When SrBi2S6 [P-31m] is calculated with mBEEF, the volume of the conventional unit cell (9 atoms) is 257.4 Å³ and the volume per atom is 28.60 Å³.
When monoclinic SnBa3O4 [P21/c] is calculated with r²SCAN, the unit cell volume (32 atoms) is 682.6 Å³ and the volume per atom is 21.33 Å³.
When trigonal W2SSe3 [P3m1] is calculated with GFN1-xTB (tight binding), the unit cell volume is 109.9 Å³ and the number of atoms in the cell is 6.
When ScBAl2N4 [P-42m] is calculated with PET-OMAD-S+D3(BJ) (machine-learned potential), the unit cell volume (8 atoms) is 79.14 Å³.
We ran HSE on orthorhombic Sn2Al2SeS3 [Fmm2] and found that its conventional cell volume is 788.5 Å³ and its number of formula units Z is 4.
When rhombohedral ScBaB2O6 [R-3] is calculated with GGA-PBEsol, the conventional cell volume (hexagonal axes, 30 atoms) is 387.1 Å³.
We ran r²SCAN on tetragonal Au2Pd5Ca [I4/mmm] and found that its volume of the unit cell (Z = 2) is 263.2 Å³.
We ran r²SCAN on tetragonal AuCu3Sc2 [P4mm] and found that its unit cell volume (6 atoms) is 94.62 Å³.
We ran HSE on orthorhombic Al6Rh3Co2Ru [Pmm2] and found that its cell volume (12 atoms) is 149.6 Å³.
When orthorhombic VCrLiO5 [Pmn21] is calculated with PBE+U, the cell volume (16 atoms) is 200.2 Å³.
We ran HSE on rhombohedral Al2Ga3P4As [R3m] and found that its conventional cell volume (hexagonal axes) is 626.8 Å³ and its number of formula units Z is 3.
When cubic RuReNb2 [Fm-3m] is calculated with GGA-PBE, the unit cell volume (16 atoms) is 259.0 Å³.
We ran GGA-PBEsol on Ta5Cr3 [P4/mmm] and found that its volume of the conventional unit cell (8 atoms) is 121.6 Å³.
When double perovskite MoZnBa2O6 is calculated with r²SCAN+rVV10, the volume of the unit cell is 527.6 Å³, the number of atoms in the cell is 40 and the volume per atom is 13.19 Å³.
When rhombohedral CuSbTe2 [R-3m] is calculated with GGA-PBEsol, the cell volume V (hexagonal axes, 12 atoms) is 416.1 Å³.
When L12 NiFe3 [Pm-3m] is calculated with GGA-PBEsol, the unit cell volume is 42.27 Å³, the number of formula units Z is 1 and the volume per atom is 10.57 Å³.
When ThMn12-type Be12Ti is calculated with B3LYP, the unit cell volume is 220.7 Å³, the number of formula units Z is 2 and the volume per atom is 8.490 Å³.
We ran GGA-PBEsol on monoclinic Cr2Ta2TiHf [C2/m] and found that its unit-cell volume is 189.3 Å³ and its number of formula units Z is 2.
When tetragonal AgCuLi2S2 [P-4m2] is calculated with r²SCAN, the conventional cell volume (6 atoms) is 96.60 Å³.
We ran GGA-PBE on trigonal Ga2Ni3Hf [P-3m1] and found that its conventional cell volume is 81.78 Å³ and its number of atoms in the cell is 6.
When tetragonal AlInS2 [I4/mcm] is calculated with PET-OMat-S (machine-learned potential), the unit-cell volume is 379.3 Å³ and the number of formula units Z is 4.
When trigonal Ni2Sn3 [P-3m1] is calculated with r²SCAN, the unit cell volume (5 atoms) is 94.57 Å³.
We ran PBE0 on Y5Pb3 [P63/mcm] and found that its unit cell volume (16 atoms) is 467.8 Å³.
When trigonal Se [P3121] is calculated with PBE+D3(BJ), the volume of the unit cell is 72.59 Å³ and the number of atoms in the cell is 3.